Calculated properties

crystal  symmetry  theory  unscreened Drude plasma frequency ħω_p [eV]  first (lowest) plasmon energy [eV]  solar absorptivity of the opaque material [%]  visible light transmission (VLT) through a 10 nm film [%]  interband ε2 averaged over 800–2500 nm
Ni2EuB2C  I4/mmm, no. 139  r2SCAN  3.16  15.68  45  25  30